First-principles data

crystal	space group	method	result
cubic C1 Ga2 Ti6	Fm$\bar{3}$m	SevenNet-l3i5 (machine-learned potential)	unit cell volume (Z = 4) 557.2 Å³
orthorhombic Al3 Co5 Fe1 Si3	Imm2	PBEsol	unit cell volume 257.1 Å³; number of atoms in the cell 24